When a Ca substitutional on La in orthorhombic La$_2$MgO$_4$ [Cmce, #64] is calculated with r²SCAN, against HSE06's band edges, the depth of the defect's deepest level from the nearer band edge is 0.88 eV and the defect acceptor level above the valence band edge is 0.88 eV.